Computed values

Within r2SCAN, orthorhombic Ta3B4 in Immm, no. 71 is found to have a reflectance at a wavelength of 450 nm of 49 %, a reflectance at a wavelength of 550 nm of 50 %, a reflectance at a wavelength of 633 nm of 56 % and a reflectance at a wavelength of 650 nm of 57 %. orthorhombic Y4AsTe3 in Cmmm, no. 65 was studied in PBEsol, where its Debye temperature derived from elastic moduli equals 265.2 K. Within r2SCAN+rVV10, BiInS2 in P21/m is found to have a 11 component of the elastic stiffness tensor in Voigt notation of 72.9 GPa, a 12 component of the elastic stiffness tensor in Voigt notation of 31.9 GPa, a 13 component of the elastic stiffness tensor in Voigt notation of 20.9 GPa, a 22 component of the elastic stiffness tensor in Voigt notation of 84.5 GPa, a 23 component of the elastic stiffness tensor in Voigt notation of 23.5 GPa and a 33 component of the elastic stiffness tensor in Voigt notation of 152 GPa. orthorhombic Pd2AuIn in Pmma, no. 51 was studied in r2SCAN, where its CIE 1976 lightness equals 80, its colour parameter a* equals -3, its b* value equals 5 and its C* (CIELAB color) equals 5.